According to HSE06 + spin-orbit coupling, the ZnxMg1−xS (x = 0.1875)/Zn0.125Cd0.5Mg0.375S heterojunction, strained to ZnSe (001) has a barrier height for electrons going from the first layer to the second layer of -0.790 eV, a barrier height for holes going from the first layer to the second layer of -0.414 eV, a calculated bandgap of the first layer of 4.164 eV and a calculated bandgap of the second layer of 2.959 eV.
According to HSE06, Pb2Ge2STe3 (space group R3m) (+3.6% biaxial strain in the (0001) plane) (remark: without LO-TO splitting) has a highest-frequency Γ mode without LO–TO splitting of 190 cm-1.
At the LDA level, a neutral magnesium monovacancy (VMg) (next to 10 Mg and 2 Sn) in SnNiMg14 (space group P-6m2, hexagonal) (periodic cell with 32 atoms) shows a density of states N(E) averaged over approximately EF ± 0.4 eV of 0.404 states/eV per atom.
According to r2SCAN, NiZr3Sc3Te2 (space group P-62m, hexagonal) has an interband ε2 at 3 eV of 13 and an interband ε2 at 5 eV of 10.